DFT results

## Ba3AlAs3 in Cmce
r2SCAN+rVV10 results
total spin moment per formula unit: 0.00 μB

## CdTiO₃ (cadmium titanate) in R3c, No. 161
r2SCAN results
magnetic moment: 0.00 μB per formula unit